HgZn2In4Se9 (space group P1, #1)
functional: a photovoltaic cell's simulation (drift-diffusion, with HSE06's gap and AMSET on r2SCAN's bands)
cell efficiency in sunlight: 18.2 %
fill factor in sunlight: 79 %
short-circuit current per watt in sunlight: 255 mA/W
open-circuit voltage in sunlight: 0.90 V